Computed values

Within r2SCAN+rVV10, Ag2InGaTe4 [I-42m, No. 121] (temperature: 300) is found to have a lattice thermal conductivity along the c axis at 300 K (BTE, r2SCAN) of 1.11 W m-1 K-1.